First-principles data

r²SCAN gives the sodium potassium phosphide NaK2P (#225) a unit cell volume of 471.3 Å³, a number of atoms in the cell of 16 and a volume per atom of 29.46 Å³. PET-MAD-S 1.6 (machine-learned potential) predicts that TiW2GeSi5 (#107) has a unit cell volume (18 atoms) of 247.6 Å³ and a volume per atom of 13.76 Å³. non-SCC DFTB (tight binding) gives SiO2 (P1) a unit cell volume (12 atoms) of 194.5 Å³ and a volume per atom of 16.21 Å³. MACE-MPA-0 (machine-learned potential) gives YbCu2Si2 (I4/mmm) a unit cell volume (Z = 2) of 161.8 Å³ and a volume per atom of 16.18 Å³. PBE+U gives Mn5Li2Si4O14 (#1) a unit cell volume of 297.0 Å³, a number of formula units Z of 1 and a volume per atom of 11.88 Å³. GGA-PBE gives YNbO4 (P21) a unit cell volume (12 atoms) of 147.3 Å³. GGA-PBEsol gives SiGe3N4O2 (#1) a unit cell volume of 133.5 Å³ and a number of formula units Z of 1. GGA-PBE gives YScAl2O6 (R32) a unit cell volume (hexagonal axes, Z = 3) of 301.4 Å³.